Computed values

compound & theory & work of separation W_sep [J/m^2] & shortest interatomic distance across the interface [Å] & contact potential [eV] \\
\hline
Fm-3m ScAs(100) on Pm-3m CuAu3(100) & r²SCAN+rVV10 & 1.99 & 2.75 & -0.66 \\